Calculated properties

[LAK] half-Heusler MgPtSb, -1% biaxial strain in the (110) plane: N(E) within ~0.2 eV of EF = 0.387 states/eV per atom, mean Fermi speed = 8.472 10⁵ m/s, strain energy per atom = 2.148 meV atom⁻¹, mean in-plane stress (negative in compression) = -1.680 GPa
[LDA (VWN)] Y3C2 (space group R-3m): N(E) within ~0.2 eV of EF = 0.380 states/eV per atom
[GGA-PBEsol] Zr8Si (001) surface (space group I4/mmm), 6.3 Å film: N(E) within ~0.2 eV of EF = 1.272 states/eV per atom
[SCAN] Y3CuSi2Al3 (space group P-62m), on the lattice of Y3CuGa2Al3: N(E) within ~0.2 eV of EF = 0.453 states/eV per atom
[r²SCAN] Ta3Ni4 (space group I4/mmm): N(E) within ~0.2 eV of EF = 0.462 states/eV per atom
[HSE06+D3(BJ)] V2MoTe6 (space group C2/m), -0.75% uniaxial strain along [100] (remark: doubtful): N(E) within ~0.2 eV of EF = 0.229 states/eV per atom
[TM] AuAgPd2In2 (space group P3m1), +2% biaxial strain in the (0001) plane: N(E) within ~0.2 eV of EF = 0.384 states/eV per atom
[GGA-PBEsol] Gd6CoTe2 (space group P-62m), -1% uniaxial strain along [0001]: N(E) within ~0.2 eV of EF = 1.210 states/eV per atom, near-EF spin polarization = -16.59 %, maximum local spin moment = 6.928 Bohr magnetons, strain energy per atom = 0.628 meV atom⁻¹, σ (uniaxial, tension positive) = -0.825 GPa
[TM] MnPd2Zn (space group Fm-3m): N(E) within ~0.2 eV of EF = 0.552 states/eV per atom, mean Fermi speed = 5.197 10⁵ m/s, near-EF spin polarization = -37.29 %, maximum local spin moment = 3.887 Bohr magnetons
[vdW-DF2] WPd3 (space group P63/mmc): N(E) within ~0.2 eV of EF = 0.840 states/eV per atom
[LAK] TiW7 (space group P4/mmm): N(E) within ~0.2 eV of EF = 0.351 states/eV per atom
[DFT-LDA] Ti2Si (space group Immm): N(E) within ~0.2 eV of EF = 0.760 states/eV per atom, mean Fermi speed = 2.636 10⁵ m/s